- BaCrTeO6 [C2]: r²SCAN asymptotic Curie temperature -18 K
- Pa2VO6 [Pnnm]: r²SCAN asymptotic Curie temperature 20 K
- Mg2Co3O8 [P63mc]: r2SCAN+U asymptotic Curie temperature 85 K
- Ti2VO2(PO4)2 [P21/c]: r2SCAN+U asymptotic Curie temperature 0.15 K
- CsGdO2 [R-3m]: r²SCAN asymptotic Curie temperature -23 K
- Cu5Mn2(PO4)4(OH)2 [P-1]: r2SCAN+U asymptotic Curie temperature -28 K
- Na2CoTeO6 [Cc]: r2SCAN+U asymptotic Curie temperature -0.96 K
- K2NiF4-type Ba2RuO4: r²SCAN asymptotic Curie temperature 401 K
- MnVO3-II: r2SCAN+U asymptotic Curie temperature -78 K [experiment: Curie-Weiss temperature = -250 K (MnVO3 II, orthorhombic distorted perovskite, Curie-Weiss fit above 100 K)]
- LiHgPd2F8 [C2/m]: r²SCAN asymptotic Curie temperature 203 K
- orthorhombic VIr: r²SCAN (remark: With all its spins parallel, the crystal lies 0.47 meV per spin above this order in r2SCAN, which is far less than in the model. So its spins don't follow the model, and none of these values can be relied on) asymptotic Curie temperature -62 K
- Na2IrF6 [P42/mnm]: r²SCAN asymptotic Curie temperature -0.37 K
- Ca2MnCrO6 [P-1]: r2SCAN+U asymptotic Curie temperature -71 K
- weberite-type Gd3NbO7 [Cmcm]: r²SCAN asymptotic Curie temperature -14 K
- C4H20MnN4O18V6 [P-1]: r2SCAN+U+rVV10 asymptotic Curie temperature 0.20 K
- Y2Fe2Si2C [C2/m]: r²SCAN (remark: With all its spins parallel, the crystal lies 48 meV per spin above this order in r2SCAN, which is far less than in the model. So its spins don't follow the model, and none of these values can be relied on) asymptotic Curie temperature -769 K